InAlNbSe5 (space group C2/m) was studied in r²SCAN+rVV10, where its formation enthalpy equals -0.82 eV/atom.

Within r2SCAN meta-GGA, Au₆SrGe (space group R3̄m) is found to have a formation enthalpy of -0.28 eV/atom.

Within r2SCAN meta-GGA, TcSr₂O₄ (space group I4/mmm) is found to have a formation enthalpy of -2.62 eV/atom.

BeGeN₂ (space group Pna2₁) was studied in r²SCAN+rVV10, where its formation enthalpy equals -0.81 eV/atom.

CeCm₃N₄ (space group Cmmm) was studied in r2SCAN meta-GGA, where its formation enthalpy equals -1.60 eV/atom.

CuCr₂As₂ (space group P2₁/m) was studied in r²SCAN+rVV10, where its formation enthalpy equals -0.29 eV/atom.

tetragonal platinous sulfide was studied in DFT-LDA, where its formation enthalpy equals -0.53 eV/atom. Experiment gives PtS (P42/mmc) a formation enthalpy of -83.7 kJ/mol (powder, 298 K).

Within r2SCAN meta-GGA, Sr2Ga3 (space group Cmcm) is found to have a formation enthalpy of -0.55 eV/atom.

Within r2SCAN meta-GGA, Sn₃AlSr (space group I4mm) is found to have a formation enthalpy of -0.26 eV/atom.

Within r2SCAN meta-GGA, VTi₃C₂P₂ (space group P3m1) is found to have a formation enthalpy of -1.08 eV/atom.

BaPb2S3 (space group Immm) was studied in PET-OMat-S (machine-learned potential), where its formation enthalpy equals -1.05 eV/atom.

Within r2SCAN meta-GGA, NaLiTlSb (space group R3m) is found to have a formation enthalpy of -0.39 eV/atom.

Within DFT-LDA, SnCuNi₂ (space group F4̄3m) (remark: doubtful: it includes the strain energy of another functional's geometry) is found to have a formation enthalpy of -0.08 eV/atom.

Ag2BiCl5 (space group C2/c) was studied in r²SCAN+rVV10, where its formation enthalpy equals -0.93 eV/atom.

TaCoPtAl5 (space group Pmm2) was studied in MACE-MPA-0 (machine-learned potential), where its formation enthalpy equals -0.46 eV/atom.

TlAl3S5 (space group C2/m) was studied in r2SCAN meta-GGA, where its formation enthalpy equals -1.14 eV/atom.